First-principles data

| Formula | Space group | System | Method | Remark | Result |
|---|---|---|---|---|---|
| PbHf₀.₅Ti₀.₅O₃/AgSbO₃ heterojunction, coherently strained to (001)-oriented SrTiO₃ | - | - | a dielectric-dependent hybrid with spin–orbit coupling | - | valence-band edge of PbHf₀.₅Ti₀.₅O₃ above that of AgSbO₃ 0.471 eV; calculated bandgap of PbHf₀.₅Ti₀.₅O₃ 3.064 eV; calculated bandgap of AgSbO₃ 0.999 eV |
| Tl4H4Te2O10·10H2O | P-1 | - | r2SCAN+rVV10 | - | EFG tensor eigenvalue V_zz for Te 11.6 ×10²¹ V/m²; asymmetry parameter of the electric field gradient at Te 0.67 |
| CoIrNi4Zn2C2 | I4/mmm | - | rev-vdW-DF2 | - | near-Fermi-level density of states (DOS, window half-width ≈ 0.2 eV) 0.635 states/eV per atom |
| CsMnBr₃ | P6₃/mmc | - | LAK | - | rigidity modulus μ of the isotropic aggregate 6.75 GPa; polycrystalline elastic modulus E 18.1 GPa; isotropic Poisson's ratio 0.340; stiffness matrix element C11 34.0 GPa; stiffness matrix element C12 13.2 GPa; stiffness matrix element C13 7.9 GPa |
| NaCe3GeS7 | P63 | - | r2SCAN meta-GGA | - | mean Bader basin volume V_Bader of Na 7.7 Å³; mean Bader basin volume V_Bader of Ce 20.2 Å³; mean Bader basin volume V_Bader of Ge 12.0 Å³; mean Bader basin volume V_Bader of S 27.4 Å³ |
| orthorhombic SrHfO₃(010)/tetragonal BaTiO₃(100) junction | - | - | r2SCAN+rVV10 | - | work per unit area to separate the interface into two free surfaces 3.10 J/m^2; closest atomic contact across the interface 1.92 Å; interfacial dipole -2.83 eV |
| Ca₃SeS₂ | P3̄m1 | - | r2SCAN meta-GGA | - | ratio of bulk to shear moduli (K/G) 1.43; v_l 6.09 km/s; shear sound velocity 3.66 km/s; average sound velocity 4.05 km/s; Debye temperature θ_D 418 K; κ_min 0.90 W/m-K |
| Pd₃Ag | Pm3̄m | -1.5% biaxial strain in the (001) plane | DFT (PBEsol) | doubtful | mean Fermi velocity ⟨v_F⟩ 3.122 10⁵ m/s |
| Al2AsS4 | P4/nnc | - | r2SCAN meta-GGA | - | Debye temperature θ_D 331 K; κ_min 0.71 W/m-K |
| VNi | Pm-3m | - | HSE12 | without LO-TO splitting | top zone-centre optical mode 277 1/cm |
| Zr2Fe2Ni5 | C2/m | - | r2SCAN meta-GGA | - | electronic density of states at the Fermi level N(E_F) 0.56 per eV per atom |
| TlCuPdCl₅ | C2/c | - | r2SCAN+U+rVV10 | - | EFG tensor eigenvalue V_zz for Tl 13.0 ×10²¹ V/m²; asymmetry parameter of the electric field gradient at Tl 0.04; EFG tensor eigenvalue V_zz for Cu 1.54 ×10²¹ V/m²; asymmetry parameter of the electric field gradient at Cu 0.71; modulus of the copper nuclear quadrupole coupling e²Qq/h 8.19 MHz; highest-frequency Cu NQR line 4.43 MHz |
| La₆CuIn₃ | Pnnm | - | r2SCAN meta-GGA | - | 5s orbital population per In atom (occupied states) 1.2; normalized first moment of the occupied In 5s projected density of states about E_F -5.17 eV; 5p orbital population per In atom (occupied states) 2.1; normalized first moment of the occupied In 5p projected density of states about E_F -1.17 eV |
| Ag₂HgSiTe₄ | I4̄2m | - | r2SCAN+rVV10 | - | heat of formation -0.1 eV atom⁻¹ |
| Fr₃RbCu₄ | Pmmm | - | PET-MAD-S 1.6 (machine-learned potential) | without LO-TO splitting | top zone-centre optical mode 74 1/cm |
| Ag₂InBSe₄ (1 0 2) | I4̄ | - | r2SCAN+rVV10 | - | surface energy 0.5 J/m^2 |